{"formula": "Mg4TeSe2S", "sg": "Pmn21", "xc": "r2SCAN", "unit cell volume [Å³]": 431.8, "number of formula units Z": 2, "volume per atom [Å³]": 26.99}